[rev-vdW-DF2] Li2PbGeSe4 (#121): unit cell volume = 394.8 Å³, number of atoms in the cell = 16
[PET-OMat-S+D3(BJ) (machine-learned potential)] cinnabar (HgS) (#154): unit cell volume = 142.1 Å³, number of formula units Z = 3
[PBEsol] CsGeBi (#186): unit cell volume (6 atoms) = 224.2 Å³
[LDA] WC-type TaC (#187): unit cell volume (Z = 1) = 22.18 Å³
[PBEsol] SrCaAg4 (#5): unit cell volume = 281.3 Å³, number of formula units Z = 2
[r²SCAN+U+rVV10] MnI2·2H2O (C2/m): unit cell volume (Z = 2) = 313.0 Å³
[HSE06] C3Si5 (#160): unit cell volume (hexagonal axes, Z = 3) = 287.9 Å³, volume per atom = 12.00 Å³
[PBEsol] InGa3N4 (Cm): unit cell volume = 394.2 Å³, number of atoms in the cell = 32
[rigid-ion Morse (force field)] ZnSnO3 (#62): unit cell volume = 219.6 Å³, number of formula units Z = 4
[r²SCAN] mullite-type Bi2Ga4O9: unit cell volume = 390.9 Å³, number of atoms in the cell = 30, volume per atom = 13.03 Å³
[PBEsol] InVO2 (#166): unit cell volume (hexagonal axes) = 154.8 Å³, number of atoms in the cell = 12
[PBE] Sc2RuFe3 (#194): unit cell volume = 174.6 Å³, number of atoms in the cell = 12
[r²SCAN] TiAgZn6 (#38): unit cell volume = 237.8 Å³, number of formula units Z = 2, volume per atom = 14.86 Å³
[r²SCAN+U] NiFeCrO4 (#4): unit cell volume = 294.3 Å³, number of formula units Z = 4
[PBEsol] CdP4 (P21/c): unit cell volume = 200.7 Å³, number of atoms in the cell = 10, volume per atom = 20.07 Å³
[PBEsol] InAs (Pa-3): unit cell volume (Z = 8) = 409.8 Å³
[PBEsol] LuNi2B2C (#139): unit cell volume = 123.3 Å³, number of atoms in the cell = 12
[PBE] Ga3Al2BN6 (#156): unit cell volume = 125.5 Å³, number of formula units Z = 1, volume per atom = 10.46 Å³
[HSE06] Cs2InBiI6 (#146) (remark: doubtful): unit cell volume (hexagonal axes) = 1508 Å³, number of atoms in the cell = 30
[MACE-MPA-0 (machine-learned potential)] Ru2Co3 (#12): unit cell volume (10 atoms) = 123.9 Å³
[PET-MAD-S 1.6 (machine-learned potential)] WCu5 (#182): unit cell volume (Z = 2) = 148.1 Å³
[PET-MAD-S 1.6 (machine-learned potential)] CsRbZrF6 (P3m1): unit cell volume = 166.2 Å³, number of atoms in the cell = 9
[PBEsol] Ba3Zn2Sn4 (#12): unit cell volume = 567.0 Å³, number of atoms in the cell = 18
[r²SCAN] SrAlGaS4 (#23): unit cell volume (Z = 2) = 331.8 Å³